DFT results

Mg2Pd [I4_1/amd], Va_Mg[0] defect (6-fold site), supercell of 48 atoms by r2SCAN+SOC -> D(E) averaged from about 0.4 eV below to about 0.4 eV above E_F 0.372 states/eV per atom